First-principles data

Q: What does r²SCAN give for La₃CS₂ (C2/m, no. 12)?
A: The bulk modulus K is 87 GPa.

Task: estimate the r2SCAN+rVV10 result for Rb2SBr6 (Fm-3m).
Answer: bulk modulus K 18 GPa

Q: What does PET-OMAD-S (machine-learned potential) give for spinel dilithium molybdate?
A: The bulk modulus K is 80 GPa.

Task: estimate the r²SCAN result for chalcopyrite lithium gallium telluride (I4̄2d, no. 122).
Answer: bulk modulus K 30 GPa

Q: What does r2SCAN+U give for LiCuZnMn₃O₈ (P2₁3, no. 198)?
A: The bulk modulus K is 164 GPa.

Task: estimate the r²SCAN result for HoMoC₂ (Pnma, no. 62).
Answer: bulk modulus K 212 GPa

Q: What does PBEsol give for RhPt₅ (Cmmm, no. 65)?
A: The bulk modulus K is 289 GPa.

Q: What does r²SCAN give for V2MoCr8 (C2/m)?
A: The bulk modulus K is 119 GPa.

Task: estimate the r²SCAN result for AlBC (P-6m2).
Answer: bulk modulus K 184 GPa

Task: estimate the r²SCAN result for BaPd2Sn (P63/mmc).
Answer: bulk modulus K 59 GPa

Task: estimate the r²SCAN result for molybdenum(V) oxide (Mo₂O₅) (I4̄, no. 82).
Answer: bulk modulus K 170 GPa

Task: estimate the r2SCAN+rVV10 result for In7Te10 (R32).
Answer: bulk modulus K 20 GPa

Task: estimate the PBEsol result for BaMg3Ga2 (C2/m).
Answer: bulk modulus K 39 GPa

Q: What does r²SCAN give for La₃YN₄ (P2/c, no. 13)?
A: The bulk modulus K is 134 GPa.

Task: estimate the r2SCAN+rVV10 result for AgHg(BF4)F6 (R-3).
Answer: bulk modulus K 24 GPa

Q: What does r²SCAN give for MoRhPdPt (P4mm, no. 99)?
A: The bulk modulus K is 242 GPa.

Q: What does r²SCAN give for ordered ScIn₀.₇₅Al₀.₂₅ (P4/mmm, no. 123)?
A: The bulk modulus K is 74 GPa.

Task: estimate the r2SCAN+U result for BaZnCo₂F₈ (P1̄, no. 2).
Answer: bulk modulus K 53 GPa

Task: estimate the r²SCAN result for TiNi₄Ga₃ (Im3̄m, no. 229).
Answer: bulk modulus K 177 GPa

Task: estimate the r2SCAN+U result for Cr₃BO₆ (Pnma, no. 62).
Answer: bulk modulus K 219 GPa

Q: What does r2SCAN+rVV10 give for Ca₃PI₃ (I4₁32, no. 214)?
A: The bulk modulus K is 28 GPa.

Q: What does PBEsol give for ZrNbVW (F4̄3m, no. 216)?
A: The bulk modulus K is 184 GPa.

Q: What does r²SCAN give for RbIn₄ (I4/mmm, no. 139)?
A: The bulk modulus K is 31 GPa.

Task: estimate the r²SCAN result for Zr₂AlSe (Cmcm, no. 63).
Answer: bulk modulus K 105 GPa

Q: What does r²SCAN give for CrPd₄Au (C2/m, no. 12)?
A: The bulk modulus K is 167 GPa.

Task: estimate the r²SCAN result for NbVCo (Amm2, no. 38).
Answer: bulk modulus K 195 GPa

Task: estimate the r2SCAN+rVV10 result for CaPbTe2 (P4/mmm).
Answer: bulk modulus K 44 GPa

Task: estimate the r2SCAN+rVV10 result for zinc hexafluorostannate (ZnSnF₆) (R3̄, no. 148).
Answer: bulk modulus K 37 GPa

Q: What does r²SCAN give for MgInAlSiS₆ (P3₁, no. 144)?
A: The bulk modulus K is 31 GPa.

Q: What does LDA give for ScBiO₄ (Cmmm, no. 65)?
A: The bulk modulus K is 174 GPa.

Q: What does r2SCAN+rVV10 give for LiMgScTe₃ (P3̄1m, no. 162)?
A: The bulk modulus K is 47 GPa.

Task: estimate the r²SCAN result for Mg₃HfPt₄ (Pmma, no. 51).
Answer: bulk modulus K 153 GPa